Simulation summary

Compound, Space group, Case, measured, Functional, Result
MgNiPdAl, No. 139, -, -, PBEsol+DMFT, Sommerfeld coefficient γ 4.768 mJ/(mol K²)
V3S2, No. 139, under an applied pressure of 6 GPa, -, PBEsol+DMFT, Sommerfeld coefficient γ 9.310 mJ/(mol K²)
Hf2V2CN2, No. 44, -, -, PBEsol+DMFT, Sommerfeld coefficient γ 16.093 mJ/(mol K²)
CuAl, No. 123, -, CuAl (body-centered orthorhombic): density 5.13 g/cm³, r2SCAN, energy above hull (E_hull) 69 meV atom⁻¹; crystal binding energy relative to isolated atoms 3.91 eV atom⁻¹; D(EF) 0.27 per eV per atom; bare Sommerfeld coefficient 1.28 mJ/(mol K²); mass density 5.80 g/cm3
CsHoCoSe3, No. 63, -, -, r2SCAN+rVV10, constant-volume heat capacity at 50 K 66.6 J/(mol K); constant-volume heat capacity at 100 K 112.2 J/(mol K); constant-volume heat capacity at 200 K 138.0 J/(mol K); constant-volume heat capacity at 298 K 144.0 J/(mol K); constant-volume heat capacity at 600 K 148.2 J/(mol K); constant-volume heat capacity at 1000 K 149.4 J/(mol K)
ScCoRuSi, F-43m, -, -, r2SCAN, energy above hull (E_hull) 99 meV atom⁻¹; crystal binding energy relative to isolated atoms 5.56 eV atom⁻¹; D(EF) 0.06 per eV per atom; bare Sommerfeld coefficient 0.56 mJ/(mol K²); mass density 7.37 g/cm3
SrMg4AgZn2, No. 166, -, -, r2SCAN, energy above hull (E_hull) 101 meV atom⁻¹; crystal binding energy relative to isolated atoms 1.89 eV atom⁻¹; D(EF) 0.42 per eV per atom; bare Sommerfeld coefficient 7.84 mJ/(mol K²); mass density 3.83 g/cm3
TiCuZnIn, No. 47, -, -, r2SCAN, energy above hull (E_hull) 90 meV atom⁻¹; crystal binding energy relative to isolated atoms 3.24 eV atom⁻¹; D(EF) 0.39 per eV per atom; bare Sommerfeld coefficient 3.72 mJ/(mol K²); mass density 7.57 g/cm3